DFT results

| compound | symmetry | method | largest atomic magnetic moment [Bohr magnetons] | magnetisation μ0M [T] | FM stabilisation energy against the most favourable competing order [meV per magnetic atom] |
|---|---|---|---|---|---|
| SrCa2In2N4 | Cmmm | DFT (r2SCAN) | 0.34 | 0.00 | -5 |
| AlW2O6 | P42/mnm | DFT (r2SCAN) | 0.16 | 0.00 | -17 |